Compound; Space group; Method; Remark; Result; experiment
Cmc21 Bi2SiO5(110) on I-42d CuInS2(110); -; r2SCAN+rVV10; -; "work of separation 1.05 J/m²; d_min (film–substrate) 2.10 Å; dipole potential step across the interface -1.74 eV"; -
HfF4; C2/c; HSE06; -; "electronic dielectric constant 2.49; refractive index 1.58; linear birefringence 0.045; normal-incidence reflectance below the band gap 0.050; electronic polarizability αe 4.77 Å³ per formula unit"; size of the birefringence = 0.04 (at 589 nm)
monoclinic LaAu9Zn3; No. 12; r²SCAN; -; "CIELAB lightness L* 86; color coordinate a* -2; CIE 1976 b* coordinate 10; metric chroma C*ab 10"; -
tetragonal SrHg2Si2; No. 139; PBEsol; -; D(E) averaged from about 0.2 eV below to about 0.2 eV above EF 0.344 states/eV per atom; -
TaNbOs8; Pm; r²SCAN; -; "crystal density 20.21 g cm⁻³; crystal binding energy relative to isolated atoms 7.94 eV atom⁻¹; Fermi-level density of states 0.805 per eV per atom"; -
Pd3Bi2S2; C2/m; r²SCAN; -; N(EF) including spin-orbit coupling 0.32 per eV per atom; -
monoclinic FeNiPt; No. 8; r2SCAN + SOC; -; spin magnetization 1.29 T; -
TlNbB2O6; Pna21; r²SCAN; -; "Pugh's ratio B/G 1.45; vl 3.81 km/s; vt 2.28 km/s; Debye-averaged speed of sound 2.52 km/s; Debye temperature θD 314 K; minimum lattice thermal conductivity κ_min 0.81 W/mK"; -
tetragonal W10GeSi5; No. 97; r²SCAN; -; "width of the hyperbolic region 0.00 eV; interband ε2 averaged over 800–2500 nm 56"; -
tetragonal LaAgIn2; No. 139; r²SCAN; -; "real part of the dielectric function at 633 nm -12; ε2 at 633 nm 18"; -
monoclinic GeIBr; No. 12; LDA; without LO-TO splitting; ω_max(Γ) 192 cm-1; -
orthorhombic YCr6Si6; No. 38; r²SCAN; -; magnetization M 0.00 μB per atom; -